First-principles data

Au2Ba in P6/mmm by vdW-DF => elastic-constant Debye temperature T_D 140.2 K
AlO6Ta2 in Cmmm by DFT-HSE06 => calculated minimum direct energy gap 1.17 eV, calculated band-gap energy (incl. SOC) 1.05 eV
Zr6RuIn2 in P-62m by DFT-r2SCAN => elastic shear modulus 44.3 GPa, elastic modulus 116 GPa, Poisson's coefficient ν 0.31, D_calc 7.38 g/cm3, inverse volume compressibility 104 GPa, universal elastic anisotropy (A_U) 0.10
Fe3NiIr4 in I4/mmm by DFT-r2SCAN => electric field gradient V_zz at Ni 0.89 ×10²¹ V/m², (V_xx − V_yy)/V_zz at the Ni site 0.60, abs(C_Q) for Ni 3.50 MHz, max. NQR freq. (Ni) 1.85 MHz
In2Zr in Pnma by DFT-r2SCAN => calculated energy band gap 0.0 eV
SnSeS in Pc, 2 + 2 superlattice by SevenNet-0 (machine-learned potential) => V/N 32 Å³/atom
B2MnO6Ti in R-3 by r2SCAN+U => closest B–O contact distance 1.38 angstrom, closest Ti–O contact distance 1.97 angstrom, closest Mn–O contact distance 2.21 angstrom
CaGe2IrPt in I-4m2 by DFT-r2SCAN => absorptive part of the interband relative permittivity at 0.5 eV 27, absorptive part of the interband relative permittivity at 0.75 eV 34, absorptive part of the interband relative permittivity at 1 eV 28, absorptive part of the interband relative permittivity at 1.25 eV 23, absorptive part of the interband relative permittivity at 1.5 eV 18, absorptive part of the interband relative permittivity at 2 eV 17
D022 TiAl3 in I4/mmm by DFT-r2SCAN => unscreened plasma frequency 4.4 eV, ⟨v_F²⟩^(1/2) 0.54 ×10⁶ m/s, DOS at E_F summed over both spin channels 0.39 per eV per atom, λ_ep 0.17, transport electron-phonon coupling constant 0.18, phonon energy at 50% of the integrated transport EPC strength λ_tr 32 meV
Cs2AgAlAs2 in P42/m by r2SCAN+rVV10 => D_calc 4.74 g/cm3, energy relative to competing phases 36 meV atom⁻¹, cohesive energy 3.01 eV per atom
LaCo2AlC in Cmcm by DFT-r2SCAN => Al 3p electron count per atom (filled states) 2.3, band center ε_3p − E_F of occupied Al states -2.47 eV, C 2p electron count per atom (filled states) 3.1, band center ε_2p − E_F of occupied C states -3.58 eV
Cu2LaMg in P63/mmc, neutral missing Mg atom, Mg-rich chemical potentials by DFT-r2SCAN => unrelaxed E_form 1.62 eV
Ca3MgO4 in Pmmm, conduction-band electrons by HSE06 with spin–orbit coupling => maximum power factor divided by relaxation time at 300 K 8.6 ×10¹⁰ W/(m K² s), maximum power factor divided by relaxation time at 600 K 31 ×10¹⁰ W/(m K² s), maximum power factor divided by relaxation time at 900 K 61 ×10¹⁰ W/(m K² s)
Sr4O(SeO3)Se2 in Pm by DFT-r2SCAN => static ε_r 13
a-(SiO2)0.667(P2O5)0.173(B2O3)0.16 by r2SCAN+rVV10 (remark: a learned potential made the glass; the cells have voids; this method failed its lab check; its conductivities tend to be low) => Allen-Feldman thermal conductivity at 100 K 0.379 W m⁻¹ K⁻¹, Allen-Feldman thermal conductivity at 150 K 0.522 W m⁻¹ K⁻¹, Allen-Feldman thermal conductivity at 200 K 0.625 W m⁻¹ K⁻¹, Allen-Feldman thermal conductivity at 250 K 0.702 W m⁻¹ K⁻¹, Allen-Feldman thermal conductivity at 400 K 0.844 W m⁻¹ K⁻¹, Allen-Feldman thermal conductivity at 500 K 0.899 W m⁻¹ K⁻¹
Cu2La3Zn7 in R-3m by DFT-r2SCAN => R(450 nm) 62 %, R(550 nm) 65 %, R(633 nm) 63 %, R(650 nm) 63 %
InSbS3 in Cmc21, -2.4% uniaxial strain along [010] by r2SCAN+D3(BJ) => lowest zone-center optical phonon frequency (negative if imaginary) 31.68 cm-1
C14H19ClO in P21/m by r2SCAN with spin–orbit coupling => r²SCAN bandgap including SOC 3.25 eV
a-Si50Se50 (at.%) by r2SCAN+rVV10 (remark: a learned potential made the glass; this method failed its lab check; its conductivities tend to be low) => Allen-Feldman thermal conductivity at 100 K 0.161 W m⁻¹ K⁻¹, Allen-Feldman thermal conductivity at 150 K 0.183 W m⁻¹ K⁻¹, Allen-Feldman thermal conductivity at 200 K 0.196 W m⁻¹ K⁻¹, Allen-Feldman thermal conductivity at 250 K 0.203 W m⁻¹ K⁻¹, Allen-Feldman thermal conductivity at 400 K 0.214 W m⁻¹ K⁻¹, Allen-Feldman thermal conductivity at 500 K 0.216 W m⁻¹ K⁻¹
CeIn4Pd in Cmcm, (112)-oriented surface, In termination above Pd and CeIn2 by DFT-r2SCAN => In surface-atom displacement along the outward normal, referenced to the slab center -0.01 angstrom
AcFrMnSe3 in Cmcm by r2SCAN with spin–orbit coupling => magnetic anisotropy constant K 0.097 MJ/m³, MCA energy 0.13 meV per magnetic atom
Al3Au6Y2 in R-3c by DFT-r2SCAN => R(450 nm) 46 %, R(550 nm) 50 %, R(633 nm) 60 %, R(650 nm) 61 %
As4Ni2Pd2TiZr2 in Pm by DFT-r2SCAN => electric field gradient V_zz at Ti -1.23 ×10²¹ V/m², (V_xx − V_yy)/V_zz at the Ti site 0.59, abs(C_Q) for Ti 7.33 MHz, max. NQR freq. (Ti) 1.51 MHz
Ag2Mn2Fe(PO4)3 in C2 by DFT-HSE06 => calculated energy band gap 1.9 eV